Simulation summary

Within r2SCAN+U, CsNp(PO4)2 (P-3) is found to have an average Bader charge of Cs of 0.93 e, an average Bader charge of Np of 2.90 e, an average Bader charge of P of 3.86 e and an average Bader charge of O of -1.44 e.

Within r2SCAN, monoclinic Rb₃K₂TlF₆ (C2/m, monoclinic) is found to have an average Bader charge of Rb of 0.88 e, an average Bader charge of K of 0.88 e, an average Bader charge of Tl of 0.82 e and an average Bader charge of F of -0.87 e.

Within r2SCAN, orthorhombic Y₈Rh₃Pt₂ (Cmmm, orthorhombic) is found to have an average Bader charge of Y of 1.53 e, an average Bader charge of Rh of -2.22 e and an average Bader charge of Pt of -2.77 e.

Within r2SCAN+rVV10, monoclinic CaSn₂Cl₆ (P2₁/c, monoclinic) is found to have an average Bader charge of Ca of 1.61 e, an average Bader charge of Sn of 1.35 e and an average Bader charge of Cl of -0.72 e.

Ba2MnNbS6 (R-3m) was studied in r2SCAN, where its average Bader charge of Ba equals 1.56 e, its average Bader charge of Mn equals 1.32 e, its average Bader charge of Nb equals 2.04 e and its average Bader charge of S equals -1.08 e.

Within r2SCAN, Mg2PdAgAu4 (P4/mmm) is found to have an average Bader charge of Mg of 1.64 e, an average Bader charge of Pd of -0.38 e, an average Bader charge of Ag of -0.15 e and an average Bader charge of Au of -0.68 e.

Within r2SCAN+U, monoclinic PbPuV₂O₈ (C2/m, monoclinic) is found to have an average Bader charge of Pb of 1.56 e, an average Bader charge of Pu of 2.60 e, an average Bader charge of V of 2.28 e and an average Bader charge of O of -1.09 e.

K4Ac3PuS8 (R-3m) was studied in r2SCAN+rVV10, where its average Bader charge of K equals 0.81 e, its average Bader charge of Ac equals 2.05 e, its average Bader charge of Pu equals 1.86 e and its average Bader charge of S equals -1.41 e.

orthorhombic CaPtCu (Imma, orthorhombic) was studied in r2SCAN, where its average Bader charge of Ca equals 1.35 e, its average Bader charge of Pt equals -1.20 e and its average Bader charge of Cu equals -0.15 e.

orthorhombic Sc₂PtAu (Pmc2₁, orthorhombic) was studied in r2SCAN, where its average Bader charge of Sc equals 1.65 e, its average Bader charge of Pt equals -1.79 e and its average Bader charge of Au equals -1.51 e.

Within r2SCAN, BaMg2AgGa (I4mm) is found to have an average Bader charge of Ba of 1.20 e, an average Bader charge of Mg of 1.30 e, an average Bader charge of Ag of -1.69 e and an average Bader charge of Ga of -2.11 e.

Within r2SCAN+U+rVV10, monoclinic ordered Cs₀.₅K₀.₅MnCl₃ (C2/c, monoclinic) is found to have an average Bader charge of Cs of 0.88 e, an average Bader charge of K of 0.86 e, an average Bader charge of Mn of 1.42 e and an average Bader charge of Cl of -0.76 e.

Within r2SCAN, monoclinic Ba₂BiSbO₆ (C2/m, monoclinic) is found to have an average Bader charge of Ba of 1.59 e, an average Bader charge of Bi of 1.99 e, an average Bader charge of Sb of 3.00 e and an average Bader charge of O of -1.36 e.

Within r2SCAN, monoclinic Pd₈GeBi₂ (C2/m, monoclinic) is found to have an average Bader charge of Pd of -0.21 e, an average Bader charge of Ge of 0.55 e and an average Bader charge of Bi of 0.57 e.

Within r2SCAN+rVV10, tetragonal RbLi₂CuSe₂ (I4/mmm, tetragonal) is found to have an average Bader charge of Rb of 0.79 e, an average Bader charge of Li of 0.88 e, an average Bader charge of Cu of 0.13 e and an average Bader charge of Se of -1.34 e.

Within r2SCAN+rVV10, orthorhombic CsTl₂NbO₄ (Pmn2₁, orthorhombic) is found to have an average Bader charge of Cs of 0.85 e, an average Bader charge of Tl of 0.70 e, an average Bader charge of Nb of 2.62 e and an average Bader charge of O of -1.22 e.

orthorhombic EuCuScTe₃ (Cmcm, orthorhombic) was studied in r2SCAN+rVV10, where its average Bader charge of Eu equals 1.41 e, its average Bader charge of Cu equals 0.14 e, its average Bader charge of Sc equals 1.68 e and its average Bader charge of Te equals -1.08 e.

orthorhombic Y₃ZnGe₂ (Pnma, orthorhombic) was studied in r2SCAN, where its average Bader charge of Y equals 1.54 e, its average Bader charge of Zn equals -0.82 e and its average Bader charge of Ge equals -1.90 e.

Within r2SCAN, hexagonal Ta₂IrGa₃ (P6₃/mmc, hexagonal) is found to have an average Bader charge of Ta of 0.85 e, an average Bader charge of Ir of -1.72 e and an average Bader charge of Ga of 0.01 e.

trigonal SrNpHfO₆ (P3̄1c, trigonal) was studied in r2SCAN+U, where its average Bader charge of Sr equals 1.71 e, its average Bader charge of Np equals 2.81 e, its average Bader charge of Hf equals 2.67 e and its average Bader charge of O equals -1.20 e.

trigonal Na₂Hf(PO₄)₂ (P3̄, trigonal) was studied in r2SCAN, where its average Bader charge of Na equals 0.91 e, its average Bader charge of Hf equals 2.84 e, its average Bader charge of P equals 3.88 e and its average Bader charge of O equals -1.55 e.

Within r2SCAN, monoclinic SnSi₂O₆ (C2/c, monoclinic) is found to have an average Bader charge of Sn of 2.67 e, an average Bader charge of Si of 3.35 e and an average Bader charge of O of -1.56 e.

Within r2SCAN+rVV10, tetragonal La₂MgAs₂ (P4/mbm, tetragonal) is found to have an average Bader charge of La of 1.45 e, an average Bader charge of Mg of 0.82 e and an average Bader charge of As of -1.86 e.

Within r2SCAN+U, V4O3F5 (Cm) is found to have an average Bader charge of V of 1.90 e, an average Bader charge of O of -1.22 e and an average Bader charge of F of -0.79 e.